{"compound": "hexagonal MgMn₃Fe₃P₄", "space_group": "P6̄m2, hexagonal", "method": "r²SCAN + spin-orbit coupling", "spin magnetisation [T]": 0.95}
{"compound": "tetragonal Fe₄Ni₁₅Cu", "space_group": "P4/mmm, tetragonal", "method": "r²SCAN + spin-orbit coupling", "spin magnetisation [T]": 1.23}
{"compound": "tetragonal Ni₃Pd₁₂Zn", "space_group": "P4/mmm, tetragonal", "method": "r²SCAN + spin-orbit coupling", "spin magnetisation [T]": 0.33}
{"compound": "NiPd", "space_group": "R-3m", "method": "r²SCAN + spin-orbit coupling", "spin magnetisation [T]": 0.50}